r2SCAN gives La2Bi2Th5O10 (I4/mmm) (temperature: 300) an isotopically pure average lattice thermal conductivity at room temperature (r2SCAN, BTE) of 6.17 W/m-K, a 4-phonon to total scattering rate ratio for heat-carrying modes (phonon BTE, r2SCAN, 300 K) of 6.0 % and a phonon MFP at 50% of cumulative κ_L at room temperature from the Boltzmann transport equation with r2SCAN of 21.0 nm.